r²SCAN run on BiCdYBaLi5Sb3 (P3m1, No. 156) finished: total spin moment = 0.00 μB per formula unit
r2SCAN+rVV10 run on Sn7AuAg16Se16S8 (Pm, No. 6) finished: total magnetic moment per formula unit = 0.00 μB